When hexagonal TiAg3 [#194] ((0001) biaxial strain, ε = +1%) is calculated with r²SCAN-L (remark: doubtful), the mean in-plane stress (negative in compression) is 1.834 GPa.